* cubic CuV4Se8 [F-43m]: r2SCAN meta-GGA mean Bader charge (Cu) 0.48 e, mean Bader charge (V) 1.40 e, mean Bader charge (Se) -0.76 e
* monoclinic Y8Pd2Cu [C2/m]: r2SCAN meta-GGA mean Bader charge (Y) 1.05 e, mean Bader charge (Pd) -2.90 e, mean Bader charge (Cu) -2.60 e
* tetragonal Ba2MgAg4Al3 [P-4m2]: r2SCAN meta-GGA mean Bader charge (Ba) 1.23 e, mean Bader charge (Mg) 1.36 e, mean Bader charge (Ag) -1.42 e, mean Bader charge (Al) 0.62 e
* tetragonal Ti6CoNi [I4/mmm]: r2SCAN meta-GGA mean Bader charge (Ti) 0.53 e, mean Bader charge (Co) -1.43 e, mean Bader charge (Ni) -1.50 e
* cubic K4Cu3CdF12 [Im-3m]: r2SCAN+U mean Bader charge (K) 0.90 e, mean Bader charge (Cu) 1.46 e, mean Bader charge (Cd) 1.51 e, mean Bader charge (F) -0.79 e
* triclinic C10H14MgN4O8 [P-1]: r2SCAN+rVV10 mean Bader charge (Mg) 1.76 e, mean Bader charge (C) 0.57 e, mean Bader charge (O) -1.29 e, mean Bader charge (N) -0.74 e, mean Bader charge (H) 0.42 e
* hexagonal Y3RhGa5 [P-62m]: r2SCAN meta-GGA mean Bader charge (Y) 1.60 e, mean Bader charge (Rh) -1.33 e, mean Bader charge (Ga) -0.70 e
* triclinic C10H5FN2 [P-1]: r2SCAN+rVV10 mean Bader charge (C) 0.26 e, mean Bader charge (H) 0.12 e, mean Bader charge (N) -1.26 e, mean Bader charge (F) -0.68 e
* hexagonal Cu10Si3 [P63/m]: r2SCAN meta-GGA mean Bader charge (Cu) -0.01 e, mean Bader charge (Si) 0.04 e
* NdNiP [P63/mmc]: r2SCAN meta-GGA mean Bader charge (Nd) 1.61 e, mean Bader charge (Ni) -0.39 e, mean Bader charge (P) -1.22 e
* orthorhombic Ca4Ni [Ibam]: r2SCAN meta-GGA mean Bader charge (Ca) 0.78 e, mean Bader charge (Ni) -3.11 e
* rhombohedral Sc2BiTe [R3m]: r2SCAN+rVV10 mean Bader charge (Sc) 1.51 e, mean Bader charge (Bi) -1.62 e, mean Bader charge (Te) -1.41 e